First-principles data

crystal & symmetry & case & method & remark & acceptor ionization energy (-/0) [eV] & E$_{CBM}$ - E(-/0) [eV] \\
\hline
Y2ZnSe4 & Fd-3m & Mg on Y's site & HSE06 hybrid DFT & further charges may be stable & 0.05 & 1.01 \\